DFT results

Rb7CuF9 (C2/m)
functional: r²SCAN
net spin moment: 0.00 μ_B/atom

(010) RbSi3P3 surface (Cmc21)
functional: r2SCAN+rVV10
specific surface energy: 0.46 J/m2

Rb3B2Cl9 (P-1)
functional: r2SCAN+rVV10
heat of formation: -1.61 eV/atom

hexagonal yttria (P-3m1)
functional: r²SCAN
heat of formation: -3.82 eV/atom
measured: Y2O3 (C-type, Ia-3): formation enthalpy -3.8932 eV/atom (298 K)

cristobalite-type BPO4 (I-4)
functional: HSE
theoretical band-gap energy: 9.53 eV

Tl3Fe5O9 (P-1)
functional: r²SCAN
volumetric mass density: 7.62 g/cm3
atomisation energy per atom: 4.63 eV/atom

CaBiSbO6 (P312)
functional: r²SCAN
V/N: 14.1 A^3/atom

WC-type niobium nitride, +1% (11-20) biaxial strain
functional: PET-OMAD-S (machine-learned potential)
lowest Γ-point phonon frequency excluding acoustic modes (imaginary reported as negative): 486.7 cm⁻¹

Rb3Au2Cl (Cmcm)
functional: r2SCAN+rVV10
volumetric mass density: 5.53 g/cm3
energy relative to competing phases: 46 meV per atom
atomisation energy per atom: 2.79 eV/atom

trigonal selenium, uniaxial strain ∥ [11-20]: -1.5%
functional: r2SCAN+D3(BJ)
E_strained − E_unstrained: 0.270 meV per atom
uniaxial stress (tension positive): -0.179 GPa

Tc3N (P-6m2)
functional: r²SCAN
volumetric mass density: 10.72 g/cm3
energy relative to competing phases: -45 meV per atom
atomisation energy per atom: 6.09 eV/atom
density of states at the Fermi level: 0.50 per eV per atom

Y2Rh3Si (R-3m), compare: mixture
functional: GGA-PBE
volume per atom (PBE): 17.50 A^3/atom
formation energy (DFT-PBE): -0.951 eV/atom